Calculated properties

GaMnRh2 in #225, -1.5% [001] uniaxial strain by HSE06 hybrid DFT → frequency of the lowest Γ-point optical mode (negative values denote imaginary frequencies) 190.4 1/cm